First-principles data

When UCaBa₂O₆ (P2₁/c) is calculated with r2SCAN, the average Bader volume of Ba is 24.0 Å³, the average Bader volume of Ca is 11.4 Å³, the average Bader volume of U is 13.8 Å³ and the average Bader volume of O is 15.1 Å³.